Computed values

## GeS₂ (germanium disulphide) (P4₁2₁2, #92)
HSE06 hybrid DFT results
calculated VBM–CBM gap: 2.92 eV
expt.: GeS2 (amorphous): optical gap 3.2 eV (298 K, approximate)

## LiAl₅S₈ (F4̄3m, #216)
r2SCAN meta-GGA results
n-type DOS effective mass: 0.86 m0
effective density of states in the conduction band at 300 K: 2e+19 cm^-3
spacing of the two lowest CBs: 0.00 eV
hole eff. mass: 1.1 m0
DOS effective mass m*_DOS (holes): 7.3 m0
effective density of states for holes at T = 300 K: 5e+20 cm^-3

## Ba₂Sn₆Bi (P3̄m1, #164)
r2SCAN meta-GGA results
Bi 6s orbital occupancy per atom: 1.9
barycentre of the filled part of the Bi 6s band referenced to the Fermi energy: -10.99 eV
Bi 6p orbital occupancy per atom: 3.2
barycentre of the filled part of the Bi 6p band referenced to the Fermi energy: -3.08 eV

## CoSeCl (C2/m, #12)
HSE06 hybrid DFT results
remark: doubtful: it includes the strain energy of another functional's geometry
formation energy: -0.63 eV per atom